DFT results

At the r²SCAN+rVV10 level, amorphous Si–Te–S (11 at.% Si, 57 at.% Te and 32 at.% S) (remark: a learned potential made the glass; the alloy has partly unmixed) shows a harmonic specific heat at 500 K of 0.280 kJ/(kg K) and a harmonic specific heat at 600 K of 0.283 kJ/(kg K).
According to r²SCAN+rVV10, amorphous As–Se–S (34 at.% As, 32 at.% Se and 34 at.% S) (remark: a learned potential made the glass) has a harmonic specific heat at 500 K of 0.393 kJ/(kg K) and a harmonic specific heat at 600 K of 0.396 kJ/(kg K).
At the r²SCAN+rVV10 level, amorphous Ge–Te–S (19 at.% Ge, 72 at.% Te and 9 at.% S) (remark: a learned potential made the glass) shows a harmonic specific heat at 500 K of 0.227 kJ/(kg K) and a harmonic specific heat at 600 K of 0.228 kJ/(kg K).
According to r²SCAN+rVV10, amorphous C:H (22 at.% H, 2.063 g/cc) (remark: a learned potential made the glass) has a harmonic specific heat at 500 K of 1.44 kJ/(kg K) and a harmonic specific heat at 600 K of 1.64 kJ/(kg K).
According to r²SCAN+rVV10, amorphous Si-Ca-O-N (cation ratio Si:Ca = 93:7, N/(N+O) = 0.51) (remark: a learned potential made the glass) has a harmonic specific heat at 100 K of 0.208 kJ/(kg K), a harmonic specific heat at 150 K of 0.357 kJ/(kg K), a harmonic specific heat at 200 K of 0.491 kJ/(kg K), a harmonic specific heat at 250 K of 0.606 kJ/(kg K), a harmonic specific heat at 300 K of 0.704 kJ/(kg K) and a harmonic specific heat at 400 K of 0.852 kJ/(kg K).
At the r²SCAN+rVV10 level, amorphous Al<sub>0.55</sub>Hf<sub>0.4</sub>Sr<sub>0.05</sub>O<sub>x</sub> (remark: a learned potential made the glass) shows a harmonic specific heat at 500 K of 0.490 kJ/(kg K) and a harmonic specific heat at 600 K of 0.512 kJ/(kg K).
According to r2SCAN, amorphous Ta77N23 (remark: a learned potential made the glass; some cells are partly ordered) has a harmonic specific heat at 500 K of 0.166 kJ/(kg K) and a harmonic specific heat at 600 K of 0.169 kJ/(kg K).
At the r²SCAN+rVV10 level, amorphous SiBO<sub>x</sub> (Si:B = 90:10) (remark: a learned potential made the glass) shows a harmonic specific heat at 100 K of 0.261 kJ/(kg K), a harmonic specific heat at 150 K of 0.410 kJ/(kg K), a harmonic specific heat at 200 K of 0.538 kJ/(kg K), a harmonic specific heat at 250 K of 0.647 kJ/(kg K), a harmonic specific heat at 300 K of 0.740 kJ/(kg K) and a harmonic specific heat at 400 K of 0.885 kJ/(kg K).
At the r²SCAN+rVV10 level, amorphous Si-B-O-N (cation ratio Si:B = 67:33, N/(N+O) = 0.18) (remark: a learned potential made the glass) shows a harmonic specific heat at 100 K of 0.259 kJ/(kg K), a harmonic specific heat at 150 K of 0.412 kJ/(kg K), a harmonic specific heat at 200 K of 0.546 kJ/(kg K), a harmonic specific heat at 250 K of 0.663 kJ/(kg K), a harmonic specific heat at 300 K of 0.764 kJ/(kg K) and a harmonic specific heat at 400 K of 0.922 kJ/(kg K).
At the r²SCAN+rVV10 level, amorphous Si-La-Zr-O-N (cation ratio Si:La:Zr = 52:29:19, N/(N+O) = 0.35) (remark: a learned potential made the glass) shows a harmonic specific heat at 100 K of 0.181 kJ/(kg K), a harmonic specific heat at 150 K of 0.272 kJ/(kg K), a harmonic specific heat at 200 K of 0.346 kJ/(kg K), a harmonic specific heat at 250 K of 0.405 kJ/(kg K), a harmonic specific heat at 300 K of 0.453 kJ/(kg K) and a harmonic specific heat at 400 K of 0.519 kJ/(kg K).
According to r²SCAN+rVV10, amorphous Sb–Te–Se–S (13 at.% Sb, 37 at.% Te, 23 at.% Se and 27 at.% S) (remark: a learned potential made the glass) has a harmonic specific heat at 500 K of 0.272 kJ/(kg K) and a harmonic specific heat at 600 K of 0.274 kJ/(kg K).
According to r²SCAN+rVV10, amorphous Al55Ca26P19 oxide (remark: a learned potential made the glass) has a harmonic specific heat at 100 K of 0.270 kJ/(kg K), a harmonic specific heat at 150 K of 0.429 kJ/(kg K), a harmonic specific heat at 200 K of 0.561 kJ/(kg K), a harmonic specific heat at 250 K of 0.667 kJ/(kg K), a harmonic specific heat at 300 K of 0.751 kJ/(kg K) and a harmonic specific heat at 400 K of 0.870 kJ/(kg K).